First-principles data

Crystal & Symmetry & Functional & Mean electron mass within the layers in r2SCAN [mₑ] \\
\hline
ordered Sn$_{0.5}$Ge$_{0.5}$I$_{2}$ & P2/m & r²SCAN & 0.26 \\
SbOI & P4/nmm & r²SCAN & 0.20 \\